Computed values

r²SCAN with HSE06 band edges gives Ta on the Y site in tetragonal TaYO₄ (I4₁/a, no. 88) (in the growth that favours it most) (remark: further charges may be stable) a ΔEf(q = +2) with the Fermi energy at the VBM of -6.77 eV, a ΔEf(q = +1) with the Fermi energy at the VBM of -2.68 eV and a ΔEf(q = 0) with the Fermi energy at the VBM of 2.37 eV.
r²SCAN with HSE06 band edges predicts that a La substitutional on Ca in grossite Al₄CaO₇ (in the growth that favours it most) (remark: further charges may be stable) has a ΔEf(q = +1) with the Fermi energy at the VBM of -3.96 eV.
r²SCAN with HSE06 band edges gives O vacancy in LiNbAs2O7 (P1) (site 1a at 0.96 0.01 0.64, in the growth that favours it most) (remark: From another starting structure this defect rearranged the whole cell, so a lower form exists, its energies are upper limits, and its levels may be wrong) a ΔEf(q = +2) with the Fermi energy at the VBM of -3.00 eV, a ΔEf(q = +1) with the Fermi energy at the VBM of -0.26 eV, a ΔEf(q = 0) with the Fermi energy at the VBM of 0.82 eV, a ΔEf(q = -1) with the Fermi energy at the VBM of 4.32 eV and a ΔEf(q = -2) with the Fermi energy at the VBM of 6.50 eV.
r²SCAN with HSE06 band edges gives an O monovacancy in ScAu₃O₆ (P1̄, no. 2) (site 2i at 0.32 0.65 0.67, in equilibrium with the phases into which the crystal would decompose) a ΔEf(q = 0) with the Fermi energy at the VBM of 1.75 eV.
r²SCAN+rVV10 with HSE06 band edges predicts that an Y substitutional on Cd in zinc-blende CdSe (F4̄3m, no. 216) (in the growth that favours it most) (remark: further charges may be stable) has a ΔEf(q = +1) with the Fermi energy at the VBM of -0.47 eV and a ΔEf(q = 0) with the Fermi energy at the VBM of 1.04 eV.
r²SCAN with HSE06 band edges gives N on O's site in KGeO(PO4) (Pna21) (site 4a at 0.11 0.81 0.53, in the growth that favours it most) a ΔEf(q = +1) with the Fermi energy at the VBM of 2.81 eV, a ΔEf(q = 0) with the Fermi energy at the VBM of 3.05 eV and a ΔEf(q = -1) with the Fermi energy at the VBM of 5.54 eV.
r²SCAN+rVV10 with HSE06 band edges predicts that a P substitutional on S in Au₂SrS₂ (I4₁/amd, no. 141) (in the growth that favours it most) has a ΔEf(q = +2) with the Fermi energy at the VBM of 2.99 eV, a ΔEf(q = +1) with the Fermi energy at the VBM of 2.65 eV, a ΔEf(q = 0) with the Fermi energy at the VBM of 3.15 eV and a ΔEf(q = -1) with the Fermi energy at the VBM of 4.12 eV.
r²SCAN with HSE06 band edges gives a Pm substitutional on Zr in ZrPO₄F (C2/c, no. 15) (in the growth that favours it most) (remark: further charges may be stable) a ΔEf(q = 0) with the Fermi energy at the VBM of 2.66 eV and a ΔEf(q = -1) with the Fermi energy at the VBM of 4.46 eV.
r²SCAN+rVV10 with HSE06 band edges predicts that a Li substitutional on Zn in ZnCaBaP₂ (Cmc2₁, no. 36) (in the growth that favours it most) has a ΔEf(q = 0) with the Fermi energy at the VBM of 0.70 eV and a ΔEf(q = -1) with the Fermi energy at the VBM of 0.73 eV.
r²SCAN with HSE06 band edges predicts that a Ge monovacancy in KGeH₃ (P2₁/m, no. 11) (in equilibrium with the phases into which the crystal would decompose) has a ΔEf(q = +2) with the Fermi energy at the VBM of -1.50 eV, a ΔEf(q = +1) with the Fermi energy at the VBM of -0.07 eV, a ΔEf(q = 0) with the Fermi energy at the VBM of 0.78 eV and a ΔEf(q = -2) with the Fermi energy at the VBM of 7.05 eV.
r²SCAN+rVV10 with HSE06 band edges gives N on Se's site in CdZnSe2 (Pmn21) (site 2a at 0 0.44 0.13, in the growth that favours it most) a ΔEf(q = +1) with the Fermi energy at the VBM of 3.74 eV, a ΔEf(q = 0) with the Fermi energy at the VBM of 3.17 eV and a ΔEf(q = -1) with the Fermi energy at the VBM of 3.23 eV.
r²SCAN with HSE06 band edges gives an O monovacancy in weberite-type TaY₃O₇ (C222₁, no. 20) (site 8c at 0.18 0.37 0.54, in the growth that favours it most) (remark: further charges may be stable) a ΔEf(q = +2) with the Fermi energy at the VBM of -6.30 eV, a ΔEf(q = +1) with the Fermi energy at the VBM of -2.27 eV, a ΔEf(q = 0) with the Fermi energy at the VBM of 1.63 eV, a ΔEf(q = -1) with the Fermi energy at the VBM of 5.59 eV and a ΔEf(q = -2) with the Fermi energy at the VBM of 10.09 eV.
r²SCAN+rVV10 with HSE06 band edges predicts that a Pr substitutional on Ga in ordered Ga₀.₇₅Al₀.₂₅Sb (P4̄3m, no. 215) (in the growth that favours it most) has a ΔEf(q = +1) with the Fermi energy at the VBM of 2.87 eV, a ΔEf(q = 0) with the Fermi energy at the VBM of 2.56 eV, a ΔEf(q = -1) with the Fermi energy at the VBM of 3.91 eV and a ΔEf(q = -2) with the Fermi energy at the VBM of 5.06 eV.
r²SCAN+rVV10 with HSE06 band edges gives a Li substitutional on Cd in Cd₂HgTe₂Se (Cmc2₁, no. 36) (in the growth that favours it most) a ΔEf(q = 0) with the Fermi energy at the VBM of 0.94 eV and a ΔEf(q = -1) with the Fermi energy at the VBM of 0.97 eV.
r²SCAN+rVV10 with HSE06 band edges predicts that an interstitial H atom in Tb₂BaS₄ (Pnma, no. 62) (in the growth that favours it most) has a ΔEf(q = +1) with the Fermi energy at the VBM of -0.05 eV and a ΔEf(q = -1) with the Fermi energy at the VBM of 3.69 eV.
r²SCAN with HSE06 band edges predicts that a Li substitutional on Cd in ordered Hg₀.₅Cd₀.₅O (C2/m, no. 12) (in equilibrium with the phases into which the crystal would decompose) (remark: further charges may be stable; The perfect crystal gains by a distortion that a defect or a carrier set off in another calculation, so it is probably unstable at 0 K, and these numbers are for the undistorted form) has a ΔEf(q = -1) with the Fermi energy at the VBM of 2.57 eV.
r²SCAN with HSE06 band edges gives interstitial H in LaTa3O9 (C2/m) (in the growth that favours it most) a ΔEf(q = +1) with the Fermi energy at the VBM of -2.43 eV, a ΔEf(q = 0) with the Fermi energy at the VBM of 1.36 eV and a ΔEf(q = -1) with the Fermi energy at the VBM of 5.54 eV.
r²SCAN with HSE06 band edges predicts that an interstitial Fe atom in cubic CeO₂ (in the growth that favours it most) (remark: further charges may be stable) has a ΔEf(q = +4) with the Fermi energy at the VBM of -5.16 eV, a ΔEf(q = +3) with the Fermi energy at the VBM of -4.25 eV and a ΔEf(q = +2) with the Fermi energy at the VBM of -2.82 eV.
r²SCAN+rVV10 with HSE06 band edges gives a Tb substitutional on Cu in ZrCu₂Te₃ (C2/m, no. 12) (site 4i at 0.05 0 0.15, in the growth that favours it most) (remark: further charges may be stable) a ΔEf(q = +2) with the Fermi energy at the VBM of 2.27 eV, a ΔEf(q = +1) with the Fermi energy at the VBM of 2.33 eV and a ΔEf(q = 0) with the Fermi energy at the VBM of 2.57 eV.
r²SCAN+rVV10 with HSE06 band edges gives a P monovacancy in Sn₂HgMgP₄ (I4̄, no. 82) (in the growth that favours it most) (remark: further charges may be stable) a ΔEf(q = 0) with the Fermi energy at the VBM of 1.48 eV and a ΔEf(q = -1) with the Fermi energy at the VBM of 2.33 eV.
r²SCAN with HSE06 band edges gives a Cl substitutional on O in AlLu₃O₆ (Cmc2₁, no. 36) (site 4a at 0 0.46 0.71, in the growth that favours it most) a ΔEf(q = +1) with the Fermi energy at the VBM of -1.62 eV, a ΔEf(q = 0) with the Fermi energy at the VBM of 3.44 eV and a ΔEf(q = -1) with the Fermi energy at the VBM of 8.69 eV.
r²SCAN with HSE06 band edges gives a Lu monovacancy in LuNaS₂ (R3̄m, no. 166) (in the growth that favours it most) (remark: further charges may be stable) a ΔEf(q = +2) with the Fermi energy at the VBM of 1.84 eV, a ΔEf(q = +1) with the Fermi energy at the VBM of 1.98 eV, a ΔEf(q = 0) with the Fermi energy at the VBM of 3.74 eV, a ΔEf(q = -1) with the Fermi energy at the VBM of 4.13 eV, a ΔEf(q = -2) with the Fermi energy at the VBM of 5.18 eV and a ΔEf(q = -3) with the Fermi energy at the VBM of 6.63 eV.
r²SCAN with HSE06 band edges gives interstitial H in MgZnO2 (Pmc21) (in the growth that favours it most) a ΔEf(q = -1) with the Fermi energy at the VBM of 6.10 eV.
r²SCAN with HSE06 band edges predicts that interstitial B in B (Pnnm, no. 58) (in the growth that favours it most) (remark: further charges may be stable) has a ΔEf(q = +3) with the Fermi energy at the VBM of 1.69 eV, a ΔEf(q = +2) with the Fermi energy at the VBM of 2.10 eV, a ΔEf(q = +1) with the Fermi energy at the VBM of 2.59 eV and a ΔEf(q = 0) with the Fermi energy at the VBM of 4.76 eV.
r²SCAN with HSE06 band edges gives interstitial O in K2Ge(IO3)6 (R-3) (in equilibrium with the phases into which the crystal would decompose) a ΔEf(q = 0) with the Fermi energy at the VBM of 1.98 eV, a ΔEf(q = -1) with the Fermi energy at the VBM of 4.20 eV and a ΔEf(q = -2) with the Fermi energy at the VBM of 6.58 eV.
r²SCAN with HSE06 band edges gives F on Se's site in YScO2Se (P21/m) (in the growth that favours it most) a ΔEf(q = +1) with the Fermi energy at the VBM of -0.83 eV, a ΔEf(q = 0) with the Fermi energy at the VBM of 1.74 eV and a ΔEf(q = -1) with the Fermi energy at the VBM of 4.96 eV.
r²SCAN with HSE06 band edges predicts that an In monovacancy in SnIn₂O₅ (Cmcm, no. 63) (in the growth that favours it most) (remark: further charges may be stable) has a ΔEf(q = +2) with the Fermi energy at the VBM of 3.46 eV, a ΔEf(q = +1) with the Fermi energy at the VBM of 4.28 eV, a ΔEf(q = 0) with the Fermi energy at the VBM of 5.96 eV, a ΔEf(q = -1) with the Fermi energy at the VBM of 7.80 eV, a ΔEf(q = -2) with the Fermi energy at the VBM of 9.50 eV and a ΔEf(q = -3) with the Fermi energy at the VBM of 12.01 eV.
r²SCAN+rVV10 with HSE06 band edges predicts that a N substitutional on O in AgK₅O₂S (P4/mmm, no. 123) (in the growth that favours it most) has a ΔEf(q = +1) with the Fermi energy at the VBM of 2.12 eV, a ΔEf(q = 0) with the Fermi energy at the VBM of 2.99 eV and a ΔEf(q = -1) with the Fermi energy at the VBM of 5.30 eV.
r²SCAN+rVV10 with HSE06 band edges gives a N substitutional on Se in ordered CdTe₀.₇₅Se₀.₂₅ (R3m, no. 160) (in the growth that favours it most) a ΔEf(q = +1) with the Fermi energy at the VBM of 4.05 eV, a ΔEf(q = 0) with the Fermi energy at the VBM of 3.57 eV and a ΔEf(q = -1) with the Fermi energy at the VBM of 3.63 eV.
r²SCAN with HSE06 band edges gives a P substitutional on Si in high-pressure clinoenstatite (MgSiO₃) (in the growth that favours it most) a ΔEf(q = +1) with the Fermi energy at the VBM of -2.78 eV, a ΔEf(q = 0) with the Fermi energy at the VBM of 1.95 eV and a ΔEf(q = -1) with the Fermi energy at the VBM of 6.99 eV.
r²SCAN with HSE06 band edges predicts that a Sn substitutional on Ga in GaI₃O₉ (P6₃, no. 173) (in equilibrium with the phases into which the crystal would decompose) (remark: further charges may be stable) has a ΔEf(q = +1) with the Fermi energy at the VBM of -1.36 eV.
r²SCAN+rVV10 with HSE06 band edges predicts that a Si substitutional on Ga in Ga₂Cu₂Te₃S (C2, no. 5) (in the growth that favours it most) has a ΔEf(q = +1) with the Fermi energy at the VBM of 0.24 eV, a ΔEf(q = 0) with the Fermi energy at the VBM of 1.50 eV and a ΔEf(q = -1) with the Fermi energy at the VBM of 2.79 eV.